Calculations on Be2Mg2STe3 in Pmm2 with HISS yield a conduction-band effective mass of 0.38 mₑ.
With r2SCAN+rVV10, we obtain for HfSiTe4 in Cmc21 a conduction-band effective mass of 0.47 mₑ.